We ran DFT-r2SCAN on ZnRuLa (space group P21/c) and found that its conventional cell volume is 254.6 Å³ and its number of atoms in the cell is 12.

When GaAgCa2 (space group P4/mmm) is calculated with DFT-PBEsol, the unit-cell volume (4 atoms) is 95.23 Å³ and the volume per atom is 23.81 Å³.

We ran DFT-r2SCAN on Sc2NiRhAl4 (space group Amm2) and found that its unit cell volume is 262.6 Å³ and its number of formula units Z is 2.

When Fe2CoSi (space group Fm-3m) is calculated with MACE-MPA-0 (machine-learned potential), the volume of the conventional unit cell is 177.4 Å³, the number of atoms in the cell is 16 and the volume per atom is 11.09 Å³.

When NbSiAs (space group P4/nmm) is calculated with DFT-r2SCAN, the cell volume V is 97.19 Å³ and the number of atoms in the cell is 6.

When WTa (space group Cmme) is calculated with DFT (LDA), the cell volume V (Z = 4) is 129.2 Å³ and the volume per atom is 16.15 Å³.

We ran DFT (LDA) on MoTaN (space group P4/nmm) and found that its unit cell volume (Z = 2) is 71.49 Å³ and its volume per atom is 11.92 Å³.

We ran DFT-r2SCAN on V9GaGe2 (space group Pmmm) and found that its unit cell volume is 322.6 Å³ and its number of atoms in the cell is 24.

We ran rVV10 on Cd4As2Br3 (space group Pa-3) and found that its volume of the unit cell is 2119 Å³ and its number of formula units Z is 8.

We ran TM on AgNiZrSi2 (space group I-4m2) and found that its volume of the conventional unit cell is 149.8 Å³, its number of atoms in the cell is 10 and its volume per atom is 14.98 Å³.

When Cu10GdP4 (space group C2/m) is calculated with PBE+U, the conventional cell volume (Z = 4) is 837.6 Å³.

When BC3N (space group R-3m) is calculated with DFT-r2SCAN, the unit cell volume (hexagonal axes, Z = 6) is 275.1 Å³ and the volume per atom is 9.170 Å³.

When Sn2Zn3Ni3 (space group Pmm2) is calculated with MACE-MPA-0 (machine-learned potential), the unit cell volume (Z = 1) is 119.4 Å³ and the volume per atom is 14.93 Å³.

We ran PET-OMat-S (machine-learned potential) on ilmenite-type MnNaCl3 and found that its unit cell volume (hexagonal axes, Z = 6) is 718.9 Å³ and its volume per atom is 23.96 Å³.

When Hg2MgTb3 (space group Cmmm) is calculated with DFT-r2SCAN, the unit-cell volume (12 atoms) is 310.0 Å³ and the volume per atom is 25.83 Å³.

When ScS (space group Immm) is calculated with DFT-PBE, the unit cell volume is 70.46 Å³ and the number of atoms in the cell is 4.

When ScAuMgSiS4 (space group Pnnm) is calculated with r2SCAN+rVV10, the unit cell volume is 810.6 Å³, the number of atoms in the cell is 32 and the volume per atom is 25.33 Å³.

When Ba3GeS4 (space group Cm) is calculated with DFT-r2SCAN, the volume of the conventional unit cell is 499.2 Å³ and the number of atoms in the cell is 16.

When Ga4InSb5 (space group Imm2) is calculated with PET-OMat-S (machine-learned potential), the unit cell volume is 624.8 Å³ and the number of formula units Z is 2.

We ran DFT-r2SCAN on WIrO5 (space group Amm2) and found that its unit-cell volume (Z = 2) is 184.2 Å³.

We ran HSEsol on Ga4As2O9 (space group P2/m) and found that its volume of the unit cell (60 atoms) is 709.2 Å³.

We ran PET-OMAD-S (machine-learned potential) on SnGe8C (space group R3m) and found that its volume of the unit cell (hexagonal axes, Z = 3) is 647.6 Å³ and its volume per atom is 21.59 Å³.

We ran optB86b-vdW on Ni2MgP2 (space group Fmmm) and found that its volume of the conventional unit cell (20 atoms) is 265.9 Å³ and its volume per atom is 13.29 Å³.

When GaIn2PSb2 (space group I-4m2) is calculated with DFT-PBEsol, the cell volume is 352.4 Å³ and the number of formula units Z is 2.

When TcRb2O4 (space group I4/mmm) is calculated with DFT-r2SCAN, the unit-cell volume is 220.5 Å³ and the number of atoms in the cell is 14.

When Zn2Ni3Ta2Cs4As7 (space group Pm) is calculated with r2SCAN+rVV10, the volume of the conventional unit cell is 934.2 Å³ and the number of formula units Z is 2.

When W3SeO12 (space group R-3) is calculated with DFT-r2SCAN, the unit-cell volume (hexagonal axes, Z = 3) is 569.0 Å³ and the volume per atom is 11.86 Å³.

We ran DFT (LDA) on BiScRa2O6 (space group Fm-3m) and found that its volume of the conventional unit cell is 590.1 Å³ and its number of formula units Z is 4.

We ran r2SCAN+rVV10 on C10H18O4 (space group P-1) and found that its volume of the unit cell is 254.1 Å³ and its number of atoms in the cell is 32.

When MoNa4O5 (space group I4) is calculated with DFT-r2SCAN, the volume of the conventional unit cell (20 atoms) is 247.8 Å³.

When TaPu3Li3S8 (space group R-3m) is calculated with DFT-r2SCAN, the unit-cell volume (hexagonal axes) is 982.3 Å³ and the number of formula units Z is 3.

When Sc4BiTe3 (space group I4/mmm) is calculated with r2SCAN+rVV10, the volume of the unit cell is 408.8 Å³, the number of atoms in the cell is 16 and the volume per atom is 25.55 Å³.